formula & symmetry & functional & remark & heat of formation [eV atom⁻¹] \\
\hline
MgCr2Se4 & Fd-3m & r2SCAN & - & -1.03 \\
BeTiIrGa & F-43m & LDA & doubtful: it includes the strain energy of another functional's geometry & -0.51 \\
La2Rh3CuAl4 & P-4m2 & r2SCAN & - & -0.77 \\
Hf2TiNi9 & R-3m & r2SCAN & - & -0.47 \\